Fe6Ge2P(10-10) [No. 189], d_slab = 16.4 Å by HSE06 (remark: doubtful: it includes the strain energy of another functional's geometry) => surface energy γ 1.19 J m⁻²
CdAs2 (cadmium diarsenide) [No. 98], (100) face by r2SCAN => surface energy γ 0.54 J m⁻²
Co4Pd(10-10) [No. 164], d_slab = 8.8 Å by PBEsol => surface energy γ 2.18 J m⁻²
BiCuPdS3(010) [No. 19], outermost layer BiCuPdS3, subsurface BiCuPdS3, pattern: 1 of 2 that end so by r2SCAN => surface energy γ 0.66 J m⁻²
RhPtPd2Ga2 [Pmc21], (110) surface, 7.2 Å film by r2SCAN+SOC (remark: doubtful: it includes the strain energy of another functional's geometry) => surface energy γ 1.83 J m⁻²
RuFeSi(100) [No. 63], d_slab = 3.8 Å by PBEsol => surface energy γ 2.52 J m⁻²
CsNO3 [R3m], (01-12) surface by r2SCAN+rVV10 (remark: may be polar) => surface energy γ 0.30 J m⁻²
Lu4Hf3O12(01-1) [No. 2] by r2SCAN => surface energy γ 1.16 J m⁻²